At the MACE-MPA-0 (machine-learned potential) level, Sr2RuNbO6 in P4/mmm shows a unit cell volume of 131.8 Å³ and a number of formula units Z of 1. According to r²SCAN, AgGaGeS₄ (AGGS) in I4̄, #82 has a unit cell volume (Z = 2) of 318.4 Å³ and a volume per atom of 22.74 Å³. According to r²SCAN, Si₃₉BC₃₉As in P1, #1 has a volume of the unit cell (80 atoms) of 833.6 Å³. At the rev-vdW-DF2 level, Cu₃CdSn₂O₆ in P4mm, #99 shows a volume of the conventional unit cell (Z = 1) of 155.4 Å³ and a volume per atom of 12.95 Å³. At the r²SCAN level, ReP2O7 in P-1 shows a volume of the unit cell (20 atoms) of 265.8 Å³. According to r²SCAN, RbKSiO₃ in C2/m, #12 has a conventional cell volume of 410.9 Å³ and a number of formula units Z of 4. According to optB88-vdW, SbPS in P1, #1 has a unit cell volume (6 atoms) of 165.6 Å³. At the GGA-PBEsol level, TiYAl2O6 in P4/mmm shows a unit cell volume of 96.08 Å³ and a number of formula units Z of 1. According to r²SCAN, BaAl₂Si₂ in Cmcm, #63 has a unit cell volume (20 atoms) of 479.2 Å³. According to PET-OMAD-S (machine-learned potential), NbAu₂ in I4/mmm, #139 has a unit cell volume (6 atoms) of 102.0 Å³ and a volume per atom of 17.00 Å³. According to GGA-PBEsol, θ-Al₂Cu in I4/mcm, #140 has a unit cell volume of 174.6 Å³, a number of atoms in the cell of 12 and a volume per atom of 14.55 Å³. At the r²SCAN level, Na₂LiPdF₆ in P2₁/c, #14 shows a unit cell volume of 231.2 Å³ and a number of atoms in the cell of 20. According to GGA-PBE, ordered NaLiS₀.₅Se₀.₅ in R3m, #160 has a cell volume (hexagonal axes, 18 atoms) of 384.0 Å³. According to LDA, MoAsF in R3m, #160 has a cell volume (hexagonal axes) of 138.0 Å³, a number of formula units Z of 3 and a volume per atom of 15.33 Å³. At the PBE+D3(BJ) level, ordered W₀.₅Mo₀.₅Se₂ in P3̄m1, #164 shows a unit cell volume of 237.6 Å³ and a number of atoms in the cell of 12. At the r²SCAN level, Pb3Hg2ZnTe6 in P3m1 shows a unit-cell volume (Z = 1) of 472.7 Å³. According to rev-vdW-DF2, beta-germanium nitride has a cell volume (14 atoms) of 175.8 Å³ and a volume per atom of 12.56 Å³. According to r²SCAN, Cu₂Mg₃S₄ in P4̄3m, #215 has a unit cell volume (Z = 1) of 177.3 Å³. At the vdW-DF level, rock-salt tin telluride in Fm3̄m, #225 shows a cell volume V (8 atoms) of 287.1 Å³. According to GGA-PBE, Fe₃Co₂Pt in Imma, #74 has a unit cell volume (Z = 4) of 297.3 Å³. At the r²SCAN level, SnO₂ (tin dioxide) in Fd3̄m, #227 shows a cell volume V of 711.4 Å³ and a number of formula units Z of 16. According to r2SCAN+rVV10, Hg₄MnSe₅ in R3m, #160 has a cell volume (hexagonal axes) of 1685 Å³, a number of formula units Z of 6 and a volume per atom of 28.09 Å³. According to r²SCAN, UMo₄Al₈ in I4/mmm, #139 (remark: doubtful: the cell isn't fully relaxed) has a volume of the unit cell of 438.3 Å³ and a number of atoms in the cell of 26. At the r²SCAN level, Hf₄NbN₄ in I4/m, #87 shows a unit cell volume of 226.2 Å³ and a number of formula units Z of 2. According to optB88-vdW, SnMgO2 in P4mm has a volume of the conventional unit cell of 70.95 Å³ and a number of atoms in the cell of 4. According to GGA-PBE, D022 titanium trialuminide in I4/mmm, #139 has a conventional cell volume (8 atoms) of 127.2 Å³. According to r2SCAN+U, AgCuVF₈ in P1̄, #2 has a unit cell volume of 149.2 Å³ and a number of formula units Z of 1. At the r²SCAN level, Cu15O16 in C2/m shows a unit cell volume (62 atoms) of 659.7 Å³. At the r²SCAN level, V₃Cr in R3̄m, #166 shows a unit cell volume (hexagonal axes) of 156.6 Å³ and a number of atoms in the cell of 12. At the GGA-PBEsol level, IrCuN₄ in Cmmm, #65 shows a unit cell volume (Z = 2) of 120.5 Å³. According to r²SCAN, SrNi4Si in Pnma has a unit cell volume of 360.5 Å³ and a number of atoms in the cell of 24. According to r²SCAN, LaMnSb₂ in P4/nmm, #129 has a cell volume V (Z = 2) of 214.2 Å³ and a volume per atom of 26.78 Å³.